| compound | space group | method | result |
|---|---|---|---|
| fcc Ir | Fm-3m | MACE-MPA-0 (machine-learned potential) | volume of the unit cell (4 atoms) 57.37 Å³ |
| orthorhombic HfPdGe (hafnium palladium germanide) | Pnma, #62 | DFT (r2SCAN) | unit-cell volume (Z = 4) 201.1 Å³; volume per atom 16.76 Å³ |
| trigonal Sc2Zr4Pb2C5 (scandium zirconium lead carbide) | P-3m1, #164 | DFT (r2SCAN) | unit cell volume 209.9 Å³; number of atoms in the cell 13; volume per atom 16.15 Å³ |
| tetragonal Cd1 P2 Si1 | I-42d, #122 | SevenNet-l3i5+D3(BJ) (machine-learned potential) | unit cell volume 334.4 Å³; number of formula units Z 4 |